Simulation summary

Compound, Symmetry, Theory, Result
BaRh5Sb3, Cmcm, DFT (r2SCAN), interband ε2 (3 eV) 9.2; interband ε2 (5 eV) 6.0
Pd7InGa2, I4/mmm, DFT (r2SCAN), interband ε2 (0.5 eV) 58; interband ε2 (0.75 eV) 56; interband ε2 (1 eV) 51; interband ε2 (1.25 eV) 28; interband ε2 (1.5 eV) 24; interband ε2 (2 eV) 20
BaAu2As2, C2/m, DFT (r2SCAN), interband ε2 (3 eV) 14; interband ε2 (5 eV) 6.8
Y12Cu5Al, Immm, DFT (r2SCAN), interband ε2 (0.5 eV) 76; interband ε2 (0.75 eV) 53; interband ε2 (1 eV) 36; interband ε2 (1.25 eV) 32; interband ε2 (1.5 eV) 24; interband ε2 (2 eV) 15
Ni5PdP2, "Immm, No. 71", DFT (r2SCAN), interband ε2 (3 eV) 14; interband ε2 (5 eV) 6.5
ZrW14Mo, "Cmmm, No. 65", DFT (r2SCAN), interband ε2 (3 eV) 20; interband ε2 (5 eV) 20
Ti6PdSb2, "P-62m, No. 189", DFT (r2SCAN), interband ε2 (0.5 eV) 50; interband ε2 (0.75 eV) 42; interband ε2 (1 eV) 40; interband ε2 (1.25 eV) 39; interband ε2 (1.5 eV) 28; interband ε2 (2 eV) 21
Co7NiSi16, "Fm-3m, No. 225", DFT (r2SCAN), interband ε2 (3 eV) 12; interband ε2 (5 eV) 9.8
Sc3MgPt2, P4/mmm, DFT (r2SCAN), interband ε2 (0.5 eV) 52; interband ε2 (0.75 eV) 28; interband ε2 (1 eV) 27; interband ε2 (1.25 eV) 20; interband ε2 (1.5 eV) 15; interband ε2 (2 eV) 11
TaAuZn, "P4/nmm, No. 129", DFT (r2SCAN), interband ε2 (3 eV) 16; interband ε2 (5 eV) 8.7
SrNiIn4, "Cmcm, No. 63", DFT (r2SCAN), interband ε2 (3 eV) 12; interband ε2 (5 eV) 4.9
Mg3Bi, "I4/mmm, No. 139", DFT (r2SCAN), interband ε2 (0.5 eV) 36; interband ε2 (0.75 eV) 38; interband ε2 (1 eV) 34; interband ε2 (1.25 eV) 29; interband ε2 (1.5 eV) 27; interband ε2 (2 eV) 24